Calculated properties

Q: What does r²SCAN+U+rVV10 shifted to the HSE06 gap give for CoI2·2H2O (P-1)?
A: The direct optical absorption onset E_onset at 1 μm⁻¹ is 3.65 eV, the calculated onset energy in excess of the band gap E_g is 0.56 eV, the direct optical absorption onset E_onset at 10 μm⁻¹ is 4.08 eV, the direct contribution to the absorption coefficient at 589 nm is 0.00 per μm and the maximum theoretical PV efficiency for a 0.5-micrometer-thick absorber (direct absorption only) is 0.7 %.

Task: estimate the r²SCAN shifted to the HSE06 gap result for sulfoapatite Ba10(PO4)6S.
Answer: direct optical absorption onset E_onset at 1 μm⁻¹ 4.71 eV, calculated onset energy in excess of the band gap E_g 0.46 eV, direct contribution to the absorption coefficient at 589 nm 0.00 per μm and maximum theoretical PV efficiency for a 0.5-micrometer-thick absorber (direct absorption only) 0.0 %

Task: estimate the r²SCAN+rVV10 shifted to the HSE06 gap result for SrCa2PbCl8 (P2/m).
Answer: direct optical absorption onset E_onset at 1 μm⁻¹ 5.53 eV, calculated onset energy in excess of the band gap E_g 0.14 eV, direct optical absorption onset E_onset at 10 μm⁻¹ 5.59 eV, direct contribution to the absorption coefficient at 589 nm 0.00 per μm and maximum theoretical PV efficiency for a 0.5-micrometer-thick absorber (direct absorption only) 0.0 %

Task: estimate the r²SCAN+rVV10 shifted to the HSE06 gap result for C11H10BrN3O (P-1).
Answer: direct optical absorption onset E_onset at 1 μm⁻¹ 4.35 eV, calculated onset energy in excess of the band gap E_g 0.01 eV, direct optical absorption onset E_onset at 10 μm⁻¹ 4.36 eV, direct contribution to the absorption coefficient at 589 nm 0.00 per μm and maximum theoretical PV efficiency for a 0.5-micrometer-thick absorber (direct absorption only) 0.0 %

Q: What does r²SCAN+rVV10 shifted to the HSE06 gap give for Rb2Sb4S7 (P-1)?
A: The direct optical absorption onset E_onset at 1 μm⁻¹ is 2.84 eV, the calculated onset energy in excess of the band gap E_g is 0.09 eV, the direct optical absorption onset E_onset at 10 μm⁻¹ is 3.07 eV, the direct contribution to the absorption coefficient at 589 nm is 0.00 per μm and the maximum theoretical PV efficiency for a 0.5-micrometer-thick absorber (direct absorption only) is 6.5 %.

Task: estimate the r²SCAN+rVV10 shifted to the HSE06 gap result for C7H5ClN2O3 (P21/c).
Answer: direct optical absorption onset E_onset at 1 μm⁻¹ 3.56 eV, calculated onset energy in excess of the band gap E_g 0.01 eV, direct optical absorption onset E_onset at 10 μm⁻¹ 3.58 eV, direct contribution to the absorption coefficient at 589 nm 0.00 per μm and maximum theoretical PV efficiency for a 0.5-micrometer-thick absorber (direct absorption only) 1.0 %

Q: What does r²SCAN+rVV10 shifted to the HSE06 gap give for Cs3HoTm2Se6 (C2/m) (remark: 4f levels left out)?
A: The direct optical absorption onset E_onset at 1 μm⁻¹ is 3.39 eV, the calculated onset energy in excess of the band gap E_g is 0.82 eV, the direct optical absorption onset E_onset at 10 μm⁻¹ is 3.48 eV, the direct contribution to the absorption coefficient at 589 nm is 0.00 per μm and the maximum theoretical PV efficiency for a 0.5-micrometer-thick absorber (direct absorption only) is 1.3 %.

Task: estimate the r²SCAN shifted to the HSE06 gap result for Na7O2BrCl2 (I4/mmm).
Answer: direct optical absorption onset E_onset at 1 μm⁻¹ 3.49 eV, calculated onset energy in excess of the band gap E_g 0.04 eV, direct optical absorption onset E_onset at 10 μm⁻¹ 5.66 eV, direct contribution to the absorption coefficient at 589 nm 0.00 per μm and maximum theoretical PV efficiency for a 0.5-micrometer-thick absorber (direct absorption only) 1.2 %

Q: What does r²SCAN+rVV10 shifted to the HSE06 gap give for C6H9ClN2O6P2 (P-1)?
A: The direct optical absorption onset E_onset at 1 μm⁻¹ is 3.47 eV, the calculated onset energy in excess of the band gap E_g is 0.11 eV, the direct optical absorption onset E_onset at 10 μm⁻¹ is 3.61 eV, the direct contribution to the absorption coefficient at 589 nm is 0.00 per μm and the maximum theoretical PV efficiency for a 0.5-micrometer-thick absorber (direct absorption only) is 1.4 %.

Task: estimate the r²SCAN+rVV10 shifted to the HSE06 gap result for Cs2LiErBr6 (R-3m) (remark: 4f levels left out).
Answer: direct optical absorption onset E_onset at 1 μm⁻¹ 5.68 eV, calculated onset energy in excess of the band gap E_g 0.22 eV, direct optical absorption onset E_onset at 10 μm⁻¹ 5.83 eV, direct contribution to the absorption coefficient at 589 nm 0.00 per μm and maximum theoretical PV efficiency for a 0.5-micrometer-thick absorber (direct absorption only) 0.0 %

Q: What does r²SCAN+U shifted to the HSE06 gap give for CoSc2TiO6 (R3)?
A: The direct optical absorption onset E_onset at 1 μm⁻¹ is 4.03 eV, the calculated onset energy in excess of the band gap E_g is 0.01 eV, the direct optical absorption onset E_onset at 10 μm⁻¹ is 4.34 eV, the direct contribution to the absorption coefficient at 589 nm is 0.00 per μm and the maximum theoretical PV efficiency for a 0.5-micrometer-thick absorber (direct absorption only) is 0.0 %.

Q: What does r²SCAN+U shifted to the HSE06 gap give for CdMnO2Cl (P21/m)?
A: The direct optical absorption onset E_onset at 1 μm⁻¹ is 3.21 eV, the calculated onset energy in excess of the band gap E_g is 0.02 eV, the direct optical absorption onset E_onset at 10 μm⁻¹ is 3.70 eV, the direct contribution to the absorption coefficient at 589 nm is 0.00 per μm and the maximum theoretical PV efficiency for a 0.5-micrometer-thick absorber (direct absorption only) is 2.3 %.

Task: estimate the r²SCAN shifted to the HSE06 gap result for V3AsO9 (Cc).
Answer: direct optical absorption onset E_onset at 1 μm⁻¹ 3.44 eV, calculated onset energy in excess of the band gap E_g 0.04 eV, direct optical absorption onset E_onset at 10 μm⁻¹ 4.37 eV, direct contribution to the absorption coefficient at 589 nm 0.00 per μm and maximum theoretical PV efficiency for a 0.5-micrometer-thick absorber (direct absorption only) 1.4 %

Task: estimate the r²SCAN shifted to the HSE06 gap result for AgZnRhF6 (P-31c).
Answer: direct optical absorption onset E_onset at 1 μm⁻¹ 4.03 eV, calculated onset energy in excess of the band gap E_g 0.12 eV, direct optical absorption onset E_onset at 10 μm⁻¹ 4.06 eV, direct contribution to the absorption coefficient at 589 nm 0.00 per μm and maximum theoretical PV efficiency for a 0.5-micrometer-thick absorber (direct absorption only) 0.0 %

Task: estimate the r²SCAN+rVV10 shifted to the HSE06 gap result for Cs3Nd2BiSe6 (C2/m) (remark: 4f levels left out).
Answer: direct optical absorption onset E_onset at 1 μm⁻¹ 3.24 eV, calculated onset energy in excess of the band gap E_g 0.31 eV, direct optical absorption onset E_onset at 10 μm⁻¹ 3.42 eV, direct contribution to the absorption coefficient at 589 nm 0.00 per μm and maximum theoretical PV efficiency for a 0.5-micrometer-thick absorber (direct absorption only) 2.3 %

Task: estimate the r²SCAN shifted to the HSE06 gap result for Na3Ca2OsO6 (C2/m).
Answer: direct optical absorption onset E_onset at 1 μm⁻¹ 3.09 eV, calculated onset energy in excess of the band gap E_g 0.15 eV, direct optical absorption onset E_onset at 10 μm⁻¹ 3.18 eV, direct contribution to the absorption coefficient at 589 nm 0.00 per μm and maximum theoretical PV efficiency for a 0.5-micrometer-thick absorber (direct absorption only) 2.3 %